barium gold bismuth arsenide BaAu₂BiAs (P2₁/m); r2SCAN+rVV10; ⟨q_Bader⟩(Ba) 1.36 e; ⟨q_Bader⟩(Au) -0.56 e; ⟨q_Bader⟩(Bi) 0.03 e; ⟨q_Bader⟩(As) -0.27 e